Simulation summary

formula & symmetry & functional & result \\
\hline
LiCa$_{2}$Ga$_{2}$N$_{2}$F & I4/mmm & DFT (r2SCAN) & unit cell volume 235.5 Å³; number of atoms in the cell 16 \\
copper cadmium tin sulfide Cu$_{2}$CdSnS$_{4}$ & Fmm2 & DFT (r2SCAN) & unit cell volume (Z = 4) 678.7 Å³ \\
MgBeSi$_{2}$As$_{4}$ & I-4 & DFT-PBEsol & unit cell volume 337.8 Å³; number of atoms in the cell 16; volume per atom 21.11 Å³ \\
AlSbSSe$_{3}$ & P1 & HISS+SOC & cell volume V 175.9 Å³; number of atoms in the cell 6; volume per atom 29.32 Å³ \\
simple cubic Sb & - & PET-OMat-S (machine-learned potential) & unit cell volume 29.62 Å³; number of atoms in the cell 1 \\
SrMgOTe & P3m1 & DFT (r2SCAN) & unit cell volume (Z = 1) 99.08 Å³; volume per atom 24.77 Å³ \\
vanadium aluminum nitride V$_{2}$AlN & P6$_{3}$/mmc & DFT (r2SCAN) & cell volume 92.02 Å³; number of atoms in the cell 8 \\
Co-Pd compound CoPd & P3m1 & DFT-PBEsol & conventional cell volume (Z = 4) 101.7 Å³ \\